Calculated properties

r²SCAN gives an atomically thin sheet of ordered Hf$_{0.5}$Zr$_{0.5}$PI$_{0.75}$Cl$_{0.25}$ (remark: doubtful: it includes the strain energy of another functional's geometry) an energy of mixing from HfZrP2Cl2 and HfZrP2I2 as such sheets of 3.359 meV/atom.